First-principles data

UNaKCl6 (Cm, No. 8) by PBEsol => volume 30 Å³ per atom
palmierite-type Nb2Ba3O8 by WC (remark: doubtful) => hole mass (harmonic mean over directions) 1.848 m_e